{"formula": "rhombohedral Hf3ZrMo8", "sg": "R3m, no. 160", "xc": "PBEsol", "unit cell volume (hexagonal axes, 36 atoms) [Å³]": 634.0}
{"formula": "monoclinic InGa3Se4", "sg": "P2/m, no. 10", "xc": "HSE06+D3", "unit cell volume (16 atoms) [Å³]": 422.2}
{"formula": "ZrMoSi", "sg": "Pnma", "xc": "r2SCAN+SOC", "cell volume V (12 atoms) [Å³]": 202.3}
{"formula": "TaNbP2", "sg": "P3m1", "xc": "r2SCAN", "conventional cell volume [Å³]": 193.1, "number of formula units Z": 3}
{"formula": "rhombohedral InGa4As4Sb", "sg": "R3m, no. 160", "xc": "PBEsol", "volume of the unit cell (hexagonal axes, 30 atoms) [Å³]": 749.8}
{"formula": "cubic ZrNiCuAl", "sg": "F-43m, no. 216", "xc": "HISS", "volume of the unit cell [Å³]": 231.1, "number of formula units Z": 4}
{"formula": "monoclinic Rb2PdNi3O6", "sg": "C2/m, no. 12", "xc": "PBE+U", "unit cell volume (Z = 2) [Å³]": 414.7}
{"formula": "NaB6", "sg": "Pm-3m", "xc": "PBEsol", "cell volume (7 atoms) [Å³]": 71.40}
{"formula": "rhombohedral MgAl2ZrN4", "sg": "R-3m, no. 166", "xc": "r2SCAN", "cell volume V (hexagonal axes) [Å³]": 269.0, "number of formula units Z": 3, "volume per atom [Å³]": 11.21}
{"formula": "CuAu-type CuInS2", "xc": "r2SCAN", "conventional cell volume (Z = 1) [Å³]": 84.86}
{"formula": "TiB3N4", "sg": "Pm", "xc": "GFN1-xTB (tight binding)", "conventional cell volume [Å³]": 57.65, "number of formula units Z": 1}
{"formula": "Heusler LuPd2Sn", "xc": "LDA", "unit cell volume [Å³]": 281.4, "number of formula units Z": 4, "volume per atom [Å³]": 17.59}
{"formula": "Zr2CN", "sg": "R-3m", "xc": "PBEsol", "unit cell volume (hexagonal axes) [Å³]": 147.4, "number of atoms in the cell": 12}
{"formula": "tetragonal Nb2SiSb3", "sg": "P-4m2, no. 115", "xc": "r2SCAN", "cell volume V (Z = 1) [Å³]": 122.1, "volume per atom [Å³]": 20.35}
{"formula": "tetragonal NbRu2In", "sg": "I4/mmm, no. 139", "xc": "PET-OMAD-S (machine-learned potential)", "conventional cell volume (8 atoms) [Å³]": 125.2}
{"formula": "monoclinic Cs2H2SeS", "sg": "Pm, no. 6", "xc": "PBEsol", "volume of the unit cell [Å³]": 186.1, "number of formula units Z": 1}
{"formula": "gamma-LiFeO2", "xc": "r2SCAN+U", "unit cell volume [Å³]": 143.2, "number of atoms in the cell": 16, "volume per atom [Å³]": 8.950}
{"formula": "monoclinic ZrTiO4", "sg": "P2_1, no. 4", "xc": "PBE", "unit cell volume (12 atoms) [Å³]": 132.3}
{"formula": "monoclinic MoCoPd3P5", "sg": "P2_1, no. 4", "xc": "r2SCAN+rVV10", "cell volume V [Å³]": 1192, "number of atoms in the cell": 80}
{"formula": "tetragonal Sc2GaN3", "sg": "I4/mmm, no. 139", "xc": "PET-OMat-S (machine-learned potential)", "cell volume (Z = 2) [Å³]": 132.9}
{"formula": "tetragonal Pt8Si", "sg": "I4/mmm, no. 139", "xc": "r2SCAN", "unit cell volume [Å³]": 268.7, "number of formula units Z": 2}
{"formula": "monoclinic FePdNi4", "sg": "C2/m, no. 12", "xc": "EAM (force field)", "unit cell volume [Å³]": 141.3, "number of formula units Z": 2, "volume per atom [Å³]": 11.78}
{"formula": "tetragonal Fr2NaLiTe2", "sg": "P-4m2, no. 115", "xc": "PBEsol", "cell volume V [Å³]": 226.8, "number of formula units Z": 1}
{"formula": "tetragonal perovskite BaTiO3", "xc": "PW91", "unit cell volume [Å³]": 66.57, "number of formula units Z": 1}
{"formula": "monoclinic TlCl2Br", "sg": "Cm, no. 8", "xc": "HSE06+D3", "volume of the conventional unit cell [Å³]": 494.5, "number of atoms in the cell": 16, "volume per atom [Å³]": 30.90}
{"formula": "orthorhombic Mg4Te3S", "sg": "Pmm2, no. 25", "xc": "r2SCAN", "unit-cell volume [Å³]": 244.9, "number of atoms in the cell": 8, "volume per atom [Å³]": 30.61}
{"formula": "triclinic La10Bi8O27", "sg": "P1, no. 1", "xc": "r2SCAN", "cell volume [Å³]": 817.7, "number of atoms in the cell": 45}
{"formula": "zincblende SnGe", "xc": "MACE-MPA-0 (machine-learned potential)", "conventional cell volume [Å³]": 227.8, "number of formula units Z": 4}
{"formula": "Ba2AlTaO6", "sg": "Fm-3m", "xc": "PBEsol", "unit-cell volume (40 atoms) [Å³]": 500.7, "volume per atom [Å³]": 12.52}
{"formula": "tetragonal Ti3Mn2Fe", "sg": "P4/mmm, no. 123", "xc": "MACE-MPA-0 (machine-learned potential)", "volume of the unit cell (Z = 1) [Å³]": 78.72}
{"formula": "Mg3Zn3Se5Te", "sg": "P3m1", "xc": "HSE06", "unit cell volume (Z = 1) [Å³]": 309.1, "volume per atom [Å³]": 25.76}
{"formula": "monoclinic YSe2F", "sg": "P2_1/m, no. 11", "xc": "r2SCAN+rVV10", "conventional cell volume [Å³]": 181.4, "number of formula units Z": 2, "volume per atom [Å³]": 22.67}